First-principles data

Ir2Zr3Y2 [C2/m] / DFT (r2SCAN) / hull distance 85 meV/atom / cohesive energy (E_coh) 6.28 eV/atom / density of states at the Fermi energy 0.97 per eV per atom / unrenormalized Sommerfeld coefficient γ0 16.03 mJ/(mol K²) / ρ_calc 8.60 g/cm3 / formation energy E_f calculated with spin–orbit coupling (SOC) -0.624 eV/atom